DFT results

Si3N4, C migration by the interstitial mechanism, β-phase, charge -2
functional: HSE06
remark: this method missed its lab check
migration barrier (along [0 0 1]): 1.87 eV

zincblende CdTe, interstitial Sn (Sn<sub>i</sub>) diffusion, q=+2
functional: r²SCAN
migration barrier (in all three dimensions): 0.81 eV

merenskyite (PdTe<sub>2</sub>), Te vacancy (v<sub>Te</sub>) diffusion, path: the easiest
functional: r2SCAN+rVV10 on a learned potential's paths
migration barrier: 0.76 eV

TiN (Fm-3m), Cr migration by the vacancy mechanism, rock-salt, on Ti's site, paired with a vacancy of Ti
functional: r²SCAN
remark: The lowest form has the vacancy as far from the guest as the definition allows, so they may repel, and be kept together only by the definition
migration barrier (in all three dimensions): 3.77 eV
top of the highest hop in which the guest moves: 3.00 eV

D8m V<sub>5</sub>Si<sub>3</sub>, vanadium vacancy (Va<sub>V</sub>) diffusion, path: the easiest
functional: r2SCAN on a learned potential's paths
migration barrier: 0.77 eV

zincblende GaP, interstitial Zn (Zn<sub>i</sub>) diffusion, q=0
functional: RPA+ on r2SCAN's orbitals
migration barrier (in all three dimensions): 1.10 eV

hexagonal BN, interstitial Fe (Fe<sub>i</sub>) diffusion, q=+1, unpaired electrons: 3
functional: CCSD(T) embedded in RPA+
remark: this method missed its lab check
migration barrier (within the (0 0 1) plane): 0.48 eV

3C-SiC, interstitial He (He<sub>i</sub>) diffusion, q=0
functional: HSE06
migration barrier (in all three dimensions): 1.57 eV

ZnS, Ni migration by the interstitial mechanism, zinc-blende, charge 0
functional: RPA+ on r2SCAN's orbitals
remark: this method missed its lab check
migration barrier (in all three dimensions): 0.73 eV

zincblende InP, vacancy-assisted diffusion of substitutional Y on In sites, q=-3
functional: r²SCAN
migration barrier (in all three dimensions): 1.75 eV
top of the highest hop in which the guest moves: 0.34 eV

diamond-cubic Si, interstitial Li (Li<sub>i</sub>) diffusion, q=+1
functional: HSE06
migration barrier (in all three dimensions): 0.64 eV

anatase TiO<sub>2</sub>, interstitial Zn (Zn<sub>i</sub>) diffusion, q=+2
functional: HSE06
remark: this method missed its lab check
migration barrier (in all three dimensions): 0.67 eV